Calculated properties

We ran r²SCAN with HSE06 band edges on interstitial S in sulvanite Cu3NbS4 (space group P-43m) (in the growth that favours it most) and found that its formation energy in the 0 charge state with the Fermi level at the valence band maximum is 1.24 eV and its formation energy in the -2 charge state with the Fermi level at the valence band maximum is 6.80 eV.
We ran HSE06 + spin-orbit coupling on tetragonal CdAs₂ (space group I4₁22, #98) and found that its intrinsic charge-carrier density (ni, 600 K) is 3.5e+15 cm⁻³ and its intrinsic charge-carrier density (ni, 900 K) is 1.5e+17 cm⁻³.
When monoclinic C₁₀H₉F₃N₂O (space group P2₁, #4) is calculated with r²SCAN+rVV10, the number of electrons in occupied 2p states per C atom is 2.6, the occupied C 2p band centre relative to the VBM is -5.29 eV, the number of electrons in occupied 1s states per H atom is 0.6, the occupied H 1s band centre relative to the VBM is -6.15 eV, the number of electrons in occupied 2p states per O atom is 4.8 and the occupied O 2p band centre relative to the VBM is -4.60 eV.
When orthorhombic TiWRuAl₃ (space group Amm2, #38) is calculated with SevenNet-0 (machine-learned potential), the min. optical phonon freq. at Γ (imag. as negative) is 62.80 1/cm.